We ran r2SCAN on BiGa₂S₄ (P4/nnc) (at 600 K) and found that its median speed (heat carriers along the worst direction) is 1.5 km/s and its median lifetime (heat carriers along the worst direction) is 23 ps.
We ran r2SCAN on Lu(SeO₃)Cl (Pnma) (at 300 K) and found that its median speed (heat carriers along the worst direction) is 1.4 km/s and its median lifetime (heat carriers along the worst direction) is 11 ps.
We ran r²SCAN+rVV10 on Rb₂MnSe₂ (Ibam) (at 300 K) and found that its median speed (heat carriers along the worst direction) is 0.97 km/s and its median lifetime (heat carriers along the worst direction) is 5.4 ps.